## LuOs₃B (space group Pm3̄m, No. 221)
r²SCAN results
remark: the magnetic order is undecided
net magnetic moment per f.u.: 0.54 Bohr magnetons

## Pr₃NSe₃ (space group Pnma, No. 62)
r2SCAN+rVV10 results
remark: 4f moments left out
net magnetic moment per f.u.: 0.00 Bohr magnetons

## Ca₇MgIr₁₆O₄₈ (space group P1̄, No. 2)
r²SCAN results
net magnetic moment per f.u.: 0.00 Bohr magnetons

## Ba2SrFeO6 (space group I4/m)
HSE results
remark: another spin order may be lower
net magnetic moment per f.u.: 4.0 Bohr magnetons